Calculated properties

| compound | symmetry | case | theory | remark | transition-state energy E_TS for dissociative adsorption of CO2 with the RPBE functional [eV] |
|---|---|---|---|---|---|
| AgGaTe2 (silver gallium ditelluride) | I-42d | (110)-oriented surface | RPBE | on (110), C next to Ga, O to Ga and Te | 2.57 |